DFT results

crystal & space group & theory & result \\
\hline
TiVCo$_{2}$ & P4/mmm, #123 & DFT-r2SCAN & V$_{zz}$(Ti) -0.92 ×10²¹ V/m²; η of the EFG at Ti 0.00; Ti quadrupolar coupling constant C$_{Q}$ (absolute value) 5.51 MHz; highest Ti NQR frequency 1.18 MHz; V$_{zz}$(V) 0.26 ×10²¹ V/m²; η of the EFG at V 0.00 \\
Pd$_{4}$Ga$_{3}$ & R-3, #148 & DFT-r2SCAN & V$_{zz}$(Ga) 5.34 ×10²¹ V/m²; η of the EFG at Ga 0.65; Ga quadrupolar coupling constant C$_{Q}$ (absolute value) 22.1 MHz; highest Ga NQR frequency 11.8 MHz \\